First-principles data

DFT-r2SCAN predicts that the Sc5Te8(20-1) surface [C2/m] has an adsorption energy of whole NH3 in r2SCAN of -1.55 eV. r2SCAN+rVV10 predicts that C17H14Cl2O3 [P-1] has an electrons per atom (filled shells, Cl 3p) of 5.1 and a band centre from the valence band top (filled shells, Cl 3p) of -3.95 eV. DFT-PBEsol gives CdIn2GeSbAs3 [Cm] (+1.5% uniaxial strain along [010], other dimensions held) (remark: doubtful: differences from other cells or methods may come from unequal k-meshes, smearings or other settings; without LO-TO splitting) a highest zone-center phonon of 244 cm⁻¹. TM gives MnGe2 [P4/mmm] (non-spin-polarized) (remark: doubtful: it includes the strain energy of another functional's geometry) an energy relative to the ferromagnetic start of 75.92 meV per Mn atom. DFT-r2SCAN gives YbFe6Ge6 [P6/mmm] a permittivity at 633 nm (ε1) of 6.0 and a permittivity at 633 nm (ε2) of 22. DFT-r2SCAN gives PdAg4 [C2/m] a states at the Fermi level per eV per atom of its element (Pd 4d) of 0.23 and a states at the Fermi level per eV per atom of its element (Ag 4d) of 0.040. optPBE-vdW predicts that Co3Pt2Cu [C2/m] (-2.25% isotropic strain within the (001) plane) has a magnetic moment of 0.94 μB per atom. r2SCAN+rVV10 predicts that CuMnAs(100) (P4/nmm)/CaMg2As2(0001) (P-3m1) has a shortest distance across of 2.52 Å and an interface dipole of 1.29 eV. r2SCAN+rVV10 with HSE06 band edges gives LaRh2(111) (Fd-3m) on Al2O3(0001) (R-3c) (remark: this method failed a lab check: a barrier's change between two metals on one substrate) an electron barrier of 3.65 eV and a hole barrier of 4.54 eV. DFT-r2SCAN gives Nb2NiZn3 [P63/mmc] a field gradient Vzz (Nb) of 1.89 ×10²¹ V/m², a field gradient's asymmetry (Nb) of 0.00, a quadrupole coupling size (Nb) of 14.6 MHz, a highest NQR line (Nb) of 2.44 MHz, a field gradient Vzz (Ni) of -0.16 ×10²¹ V/m² and a field gradient's asymmetry (Ni) of 0.00. DFT-r2SCAN gives NdPd2Ge2 [I4/mmm] a calculated band gap of 0.00 eV. HSE12s gives Fe3Al2Ga [P-3m1] a magnetic moment of 1.20 μB per atom. r2SCAN+rVV10 gives CrSbSe4 [C2/m] (600 K) (remark: metallic, and in good metals electrons carry most of the heat; the lattice part leaves out scattering by electrons, so may be too high) a lattice thermal conductivity of 5.5 W/(m K), an isotopically pure lattice thermal conductivity of 5.5 W/(m K), a lattice thermal conductivity in 100 nm grains of 3.7 W/(m K), a lattice thermal diffusivity of 3.2 mm²/s, an isochoric heat capacity of 1.71 MJ/(m³ K) and a heat capacity weighted anharmonic linewidth percent of frequency of 1.8. SevenNet-l3i5 (machine-learned potential) gives Cu2Sc3AlO8 [R-3m] (remark: without LO-TO splitting) a highest zone-center phonon of 590 cm⁻¹. DFT-r2SCAN predicts that PdCuAu4 [C2/m] has a mean interband ε2 from 800 to 2500 nm of 19. r2SCAN+rVV10 gives NbAs2(001) (C2/m)/SrHfO3(001) (Pnma) a shortest distance across of 2.04 Å and an interface dipole of 1.09 eV. r2SCAN+rVV10 gives CaSnSe3 [R-3] (300 K) a frequency below which heat is carried in 100 nm grains (50%) of 44 cm-1 and a frequency below which heat is carried in 100 nm grains (90%) of 145 cm-1. r2SCAN+rVV10 predicts that the Ba2MgHfSe5(010) surface [Cmc2_1] (a half layer of Se termination above Mg) has a calculated gap at face of 0.10 eV. r2SCAN+rVV10 shifted to the HSE06 gap predicts that BaZrS3 [P63/mmc] has a calculated onset above band gap of 0.06 eV, an onset of direct absorption at 10 per μm of 1.71 eV and an efficiency of an ideal solar cell 0.5 μm thick by direct absorption of 18.9 %. HSE06+SOC predicts that AgInGa4Te8 [C2] has a undoped Seebeck coefficient (600 K) of -372 μV/K and a undoped Seebeck coefficient (900 K) of -276 μV/K. r2SCAN+SOC gives SnP2Se3S3 [R3] (remark: The undoped crystal's own electrons and holes change the coefficient by 10 μV/K or more up to 10¹⁸ per cm³ at 900 K, and the second set's often at heavier doping and lower temperature too. Those values hang on the gap, and on giving electrons and holes the same relaxation time. r2SCAN usually makes a gap too narrow. HSE06 gives these bands a gap of 1.51 eV) a undoped Seebeck coefficient (600 K) of -251 μV/K and a undoped Seebeck coefficient (900 K) of -118 μV/K. DFT-HSE06 predicts that the In2Te2S(110) surface [Imm2] (Te termination above In, from the bulk band edges) has a surface ionization energy of 6.22 eV. phonons alone in r2SCAN, at 300 K gives Ti6AlSi [P-6m2] a mean free path of electrons at 300 K in r2SCAN, with any correction for spin-orbit coupling of 2.7 nm and a phonon-limited resistivity at 300 K of 91.27 μΩ cm. DFT-r2SCAN predicts that CeNiAl4 [Cmcm] has a log moment slope with log volume of 1.79 and a hydrostatic bulk modulus of 87.7 GPa. DFT-r2SCAN gives Y5Te [P4/mmm] a nearest neighbours (Y–Te) of 3.25 Å and a nearest neighbours (Y–Y) of 3.47 Å. r2SCAN+rVV10 predicts that CrS2 [R3m] has a formation energy of -0.71 eV per atom. DFT-r2SCAN predicts that Ba3Cu2 [P-3m1] has a plasma frequency of 3.17 eV, a rms Fermi velocity of 4.57 ×10⁵ m/s, a resistivity times mean free path of 22.7 ×10⁻¹⁶ Ω m², a lowest plasma frequency of 3.17 eV, a highest plasma frequency of 3.18 eV and a resistivity times mean free path along best axis of 22.0 ×10⁻¹⁶ Ω m². r2SCAN+SOC predicts that electron transport in BaNi2S4 [P2_1/m] (remark: The undoped crystal's own electrons and holes change the coefficient by 10 μV/K or more up to 10¹⁸ per cm³ at 600 K and up to 10¹⁹ at 900 K, and the second set's often at heavier doping and lower temperature too. Those values hang on the gap, and on giving electrons and holes the same relaxation time. r2SCAN usually makes a gap too narrow. HSE06 gives these bands a gap of 1.95 eV) has a Seebeck coefficient at 300 K (doping 1e+18 per cm³) of -604 μV/K, a Seebeck coefficient at 300 K (doping 1e+19 per cm³) of -407 μV/K, a Seebeck coefficient at 300 K (doping 1e+20 per cm³) of -217 μV/K and a Seebeck coefficient at 300 K (doping 1e+21 per cm³) of -58 μV/K. DFT-PBEsol gives a neutral palladium vacancy defect (VPd) (site 1 of 2) in Ba2Pd6SnSb [C2/m] (30-atom cell, chemical potentials of the pure elements) a formation energy of 0.80 eV. r2SCAN+rVV10 predicts that P63/mmc MoSe2(0001) on F-43m BN(110) has a work of separation of 0.34 J/m², a shortest distance across of 3.27 Å and an interface dipole of 0.01 eV. DFT-r2SCAN gives the (0001) surface of ScPdGe [P-62m] (ending in Sc3Ge over Pd3Ge2) a work function of 3.82 eV. DFT-r2SCAN gives Ta13W3 [Amm2] a colour CIELAB (L*) of 73, a colour CIELAB (a*) of 1, a colour CIELAB (b*) of -1 and a colour CIELAB (C*) of 2.